DFT results

- orthorhombic In₄AlPAs₄ in No. 44: HSE unit cell volume (20 atoms) 533.6 Å³
- beta-PtAl: r²SCAN unit cell volume (Z = 1) 28.83 Å³
- tetragonal LaPt₃Ga₄ in No. 123: DFT-LDA unit cell volume (8 atoms) 145.6 Å³
- tetragonal GeV₂C₂Sn in No. 119: HISS unit cell volume 200.2 Å³, number of formula units Z 2
- monoclinic LaScPd₅PtSi in No. 8: SevenNet-l3i5 (machine-learned potential) unit cell volume 322.8 Å³, number of atoms in the cell 18
- monoclinic Ag₂In₂Ga in No. 12: r²SCAN unit cell volume (10 atoms) 213.1 Å³
- rhombohedral CSi₄ in No. 166: PET-OMAD-S (machine-learned potential) unit cell volume (hexagonal axes) 472.8 Å³, number of formula units Z 6
- BaTiMnP2O in Pmmm: HSE (remark: doubtful) unit cell volume 112.2 Å³, number of atoms in the cell 6, volume per atom 18.70 Å³